Computed values

With PET-OMat-S (machine-learned potential), we obtain for AgAl2S3I (space group Cm, No. 8) a conventional cell volume (Z = 2) of 351.6 Å³.

With r2SCAN, we obtain for cubic perovskite strontium zirconate a unit-cell volume of 71.48 Å³, a number of formula units Z of 1 and a volume per atom of 14.30 Å³.

Calculations on Ba6MgAg3 (space group P2_1/m, No. 11) with r2SCAN yield a volume of the unit cell (20 atoms) of 905.4 Å³.

Calculations on CdCl2-type nickel chloride with r2SCAN+U+rVV10 yield a unit cell volume (hexagonal axes) of 179.4 Å³ and a number of formula units Z of 3.

With LDA, we obtain for MgHg3SeTe3 (space group R3m, No. 160) a conventional cell volume (hexagonal axes) of 762.4 Å³, a number of formula units Z of 3 and a volume per atom of 31.77 Å³.

With PBE, we obtain for NiHfN (space group P4/nmm) a unit cell volume of 70.74 Å³ and a number of formula units Z of 2.

With PET-MAD-S 1.6 (machine-learned potential), we obtain for CdSnPAs (space group R3m, No. 160) a volume of the unit cell (hexagonal axes) of 326.1 Å³, a number of atoms in the cell of 12 and a volume per atom of 27.17 Å³.

Calculations on TiAlS3 (space group Pnma) with SevenNet-0 (machine-learned potential) yield a volume of the unit cell of 346.8 Å³ and a number of atoms in the cell of 20.

Calculations on Ba3SiO (space group Imma) with r2SCAN yield a cell volume V (Z = 4) of 617.3 Å³ and a volume per atom of 30.86 Å³.

Calculations on RhPtCuIn (space group F-43m) with r2SCAN yield a unit cell volume (16 atoms) of 240.2 Å³.

Calculations on GaAl3P2NAs (space group Pm, No. 6) with PET-OMAD-S (machine-learned potential) yield a unit cell volume (8 atoms) of 144.0 Å³ and a volume per atom of 18.00 Å³.

Calculations on La2SiO5 (space group P21/c) with r2SCAN+rVV10 yield a unit cell volume of 462.4 Å³, a number of formula units Z of 4 and a volume per atom of 14.45 Å³.

With LDA, we obtain for bismuth selenide (Bi2Se3) (space group P2_1/m, No. 11) a volume of the conventional unit cell (10 atoms) of 293.3 Å³.

With LDA, we obtain for CsRbSr2As2 (space group P4mm, No. 99) a cell volume V of 224.1 Å³ and a number of formula units Z of 1.

With r2SCAN+rVV10, we obtain for CsSrGaSe3 (space group Cmcm, No. 63) a volume of the conventional unit cell of 796.1 Å³ and a number of formula units Z of 4.

Calculations on SrAuGa3 (space group I4mm) with LDA yield a unit cell volume of 200.0 Å³ and a number of formula units Z of 2.

With r2SCAN, we obtain for Sc3MgIn4 (space group P4/mmm, No. 123) a unit cell volume (Z = 1) of 177.1 Å³.

With r2SCAN, we obtain for Tb2MgS4 (space group Fd-3m, No. 227) a unit-cell volume of 1395 Å³, a number of formula units Z of 8 and a volume per atom of 24.91 Å³.

With PBEsol, we obtain for ScV3NiN5 (space group Amm2) a unit cell volume (20 atoms) of 293.2 Å³.

Calculations on CeCo3B2 (space group P6/mmm) with PBE yield a volume of the conventional unit cell (Z = 1) of 66.30 Å³.

Calculations on Ti6V6CrCu2 (space group Fmmm, No. 69) with HSE06 yield a unit cell volume (60 atoms) of 855.2 Å³.

With PBE, we obtain for CaZnF4 (space group I4_1/a, No. 88) a cell volume V of 321.4 Å³ and a number of atoms in the cell of 24.

With r2SCAN+rVV10, we obtain for WVSTe3 (space group P3m1, No. 156) a cell volume (Z = 2) of 285.3 Å³ and a volume per atom of 23.77 Å³.

With LDA, we obtain for Sn4PbGeS6 (space group C2/m) a unit cell volume of 544.9 Å³ and a number of formula units Z of 2.